DFT results

We ran r2SCAN+U on the thallium lead nickel fluoride Tl<sub>2</sub>PbNiF<sub>6</sub> (Pmmn) and found that its net magnetic moment is 0.00 μB/atom.
When silver titanate (P6<sub>3</sub>/mcm) is calculated with r2SCAN+U, the net magnetic moment is 0.00 μB/atom.
When the vanadium palladium antimonide V<sub>3</sub>PdSb<sub>3</sub> (P3<sub>1</sub>12) is calculated with r2SCAN+rVV10, the net magnetic moment is 0.14 μB/atom.
We ran r2SCAN+U on the copper niobium oxide Cu<sub>6</sub>NbO<sub>8</sub> (F222) and found that its net magnetic moment is 0.07 μB/atom.
When the scandium arsenide Sc<sub>2</sub>As (Pnma) is calculated with DFT (r2SCAN), the net magnetic moment is 0.33 μB/atom.
We ran DFT (r2SCAN) on La2PtO4 (Cmce) and found that its net magnetic moment is 0.00 μB/atom.
When a (0001)-oriented surface of 1T-Li<sub>2</sub>NiO<sub>2</sub> (4.9 Å film) is calculated with DFT (r2SCAN), the net magnetic moment is 0.40 μB/atom.
When the gold vanadium antimonide Au<sub>2</sub>VSb (C2/m) is calculated with r2SCAN+rVV10 (remark: the magnetic order is undecided), the net magnetic moment is 0.00 μB/atom.
We ran r2SCAN+U on the cesium rubidium cerium chloride Cs<sub>2</sub>RbCeCl<sub>6</sub> (Fm-3m) and found that its net magnetic moment is 0.10 μB/atom.
We ran DFT (r2SCAN) on NiNb3S6 (P6322) and found that its net magnetic moment is 0.00 μB/atom.
We ran r2SCAN+U on Na2UO2(BO3) (Cmcm) and found that its net magnetic moment is 0.00 μB/atom.
When SrMg<sub>2</sub>(PO<sub>4</sub>)<sub>2</sub> (P-3) is calculated with DFT (r2SCAN), the net magnetic moment is 0.00 μB/atom.
We ran r2SCANh on wolframite-type ScNbO4 (P2/c) and found that its net magnetic moment is 0.00 μB/atom.
When a (11-20)-oriented surface of intermetallic Ru<sub>3</sub>Co<sub>2</sub>Ni (P3m1) (7.9 Å film) is calculated with DFT (LDA), the net magnetic moment is 0.65 μB/atom.
When the titanium aluminum boride TiAl<sub>2</sub>B<sub>6</sub> (P6/mmm) is calculated with DFT (r2SCAN), the net magnetic moment is 0.00 μB/atom.
When bismuth tantalate (I4<sub>1</sub>/amd) is calculated with r2SCAN+rVV10, the net magnetic moment is 0.00 μB/atom.
When the lithium tantalum oxide LiTa<sub>12</sub>O<sub>12</sub> (P4/mmm) is calculated with DFT (PBEsol), the net magnetic moment is 0.00 μB/atom.
We ran hybrid DFT (HSE06) on intermetallic Mn<sub>2</sub>Pt<sub>3</sub>Au<sub>3</sub> (Pmmm) and found that its net magnetic moment is 1.19 μB/atom.
We ran DFT (PBEsol) on the barium cobalt platinum nitride Ba<sub>2</sub>CoPtN (P4/mmm) and found that its net magnetic moment is 0.00 μB/atom.
When the barium yttrium tungsten arsenide Ba<sub>3</sub>YWAs<sub>5</sub> (P2<sub>1</sub>/c) is calculated with DFT (r2SCAN), the net magnetic moment is 0.00 μB/atom.
We ran r2SCAN+rVV10 on MgCdSb4 (F222) and found that its net magnetic moment is 0.00 μB/atom.
We ran r2SCAN+U+rVV10 on the cesium strontium manganese chloride CsSrMn<sub>2</sub>Cl<sub>8</sub> (P-3) and found that its net magnetic moment is 0.75 μB/atom.
We ran DFT (r2SCAN) on the iron aluminum silicide Fe<sub>2</sub>Al<sub>3</sub>Si (Fd-3m) and found that its net magnetic moment is 0.00 μB/atom.
When HfTa2B2C2 (P-6m2) is calculated with DFT (r2SCAN), the net magnetic moment is 0.00 μB/atom.